First-principles data

With HSE, we obtain for P on N's site in Si2ON2 (Cmc21) (remark: further charges may be stable) a (+1/0) defect level above the top of the valence band of 0.78 eV, a (+1/0) defect level below the bottom of the conduction band of 5.81 eV, a (0/-2) defect level above the top of the valence band of 5.74 eV and a (0/-2) defect level below the bottom of the conduction band of 0.85 eV.
With r2SCAN+rVV10, we obtain for C5H11F3N2 (P-1) a calculated electronic band gap of 4.94 eV.
With r2SCAN+rVV10, we obtain for C7H6ClFO3S (P21/c) a formation energy from the elements of -0.43 eV/atom.
With r²SCAN, we obtain for intermetallic Ru8Ga (I4/mmm) (remark: without LO-TO splitting) a top zone-centre optical mode of 252 cm^-1.
Calculations on Vac_Sb^× (site 8 of 8) in ordered In0.625Al0.375Sb (Pm) (32-atom supercell, referenced to the pure elements) with GGA-PBEsol yield an E_f of 2.13 eV.
Calculations on yttrium protactinium selenide (YPaSe4) (C2/m) (T = 600 K) with r2SCAN+rVV10 yield a cutoff frequency for 50% of the phonon heat transport in 100 nm grains of 48 cm^-1 and a cutoff frequency for 90% of the phonon heat transport in 100 nm grains of 103 cm^-1.
With r2SCAN with HSE06 band edges, we obtain for Vac_Mn in silver manganese oxide (AgMnO4) (P21/c) (in equilibrium with the host's decomposition products) a ΔEf(q = -1) with the Fermi energy at the VBM of 3.31 eV.
With r²SCAN, we obtain for corundum-type Tm2S3 (T = 600 K) a median heat-carrier MFP of 55 nm, a median vg of heat-carrying phonons of 2.2 km/s and a median lifetime of heat-carrying phonons of 18 ps.
Calculations on the (210) surface of RbCrV2O7 (P2/c) (ending in 2 O over O, from the bulk band edges) with HSE yield a CBM depth below vacuum of 4.58 eV.
Calculations on As2OS2 (P-1) with HSE yield a calculated electronic band gap of 2.13 eV.
With r2SCAN+rVV10, we obtain for intermetallic BaAlBi2 (Cmcm) a plasma energy ħω_p of 4.14 eV, a vF,rms of 8.67 ×10⁵ m/s, an interconnect figure of merit ρλ of 26.9 ×10⁻¹⁶ Ω m², a plasma frequency along the direction where it is lowest of 1.51 eV, a max. plasma freq. of 5.70 eV and a resistivity × MFP along the best axis of 15.0 ×10⁻¹⁶ Ω m².
Calculations on lanthanum gallium tin sulfide (LaGa3SnS7) (P21/c) with r²SCAN yield an average volume per atom of 24.2 Å^3/atom.
With HSE, we obtain for magnesium zinc sulfide (MgZn5S6) (P3m1) a calculated electronic band gap of 3.51 eV.
Calculations on intermetallic Pu5Ir3 (I4/mcm) with r²SCAN yield a crystallographic density Dx of 16.6 g/cm3. In the lab, it shows a density of 17.18 g/cm³ (W5Si3 type, X-ray density).
Calculations on tantalum nitride (Ta4N5) (I4/m) (T = 300 K) with r²SCAN (remark: metallic, and in good metals electrons carry most of the heat; the lattice part leaves out scattering by electrons, so may be too high) yield an electronic thermal conductivity from the Wiedemann–Franz law at 300 K of 9.4 W/mK, a lattice thermal conductivity along the a axis of 15 W/mK, a κL along b of 15 W/mK and a c-axis lattice thermal conductivity of 23 W/mK.
Calculations on orthorhombic inverse perovskite Sr3SiO (T = 600 K) with r2SCAN+rVV10 yield a size of cubic forces relative to harmonic forces in per cent for classical thermal motion of 23, a % of heat-carrying phonon scattering from 4ph processes of 23 and a tunnelling contribution as a percentage of thermal conductivity of 25.